Calculated properties

r²SCAN+D3(BJ)-ATM gives K2Li2PtO4 (C2/m) a unit cell volume (18 atoms) of 213.8 Å³ and a volume per atom of 11.88 Å³.
DFT-LDA gives Ca₂ZnWO₆ (I4/m, No. 87) a unit cell volume of 223.7 Å³ and a number of atoms in the cell of 20.
r2SCAN meta-GGA gives Ni3RuSi4 (Pm) a unit cell volume of 98.56 Å³, a number of atoms in the cell of 8 and a volume per atom of 12.32 Å³.
r²SCAN+U+rVV10 gives Hg₂V₃Cl₈ (C2/m, No. 12) a unit cell volume (26 atoms) of 721.8 Å³ and a volume per atom of 27.76 Å³.
r²SCAN+rVV10 gives CrNi₄ (I4/m, No. 87) a unit cell volume of 103.9 Å³, a number of atoms in the cell of 10 and a volume per atom of 10.39 Å³.
r2SCAN meta-GGA predicts that alpha-Cr₂O₃ has a unit cell volume (hexagonal axes, 30 atoms) of 288.9 Å³ and a volume per atom of 9.630 Å³.
GGA-PBE gives NbMnP (Pnma, No. 62) a unit cell volume of 158.9 Å³ and a number of formula units Z of 4.
PBE+D3(BJ) gives InGaTe2 (P63mc) a unit cell volume of 260.6 Å³ and a number of formula units Z of 2.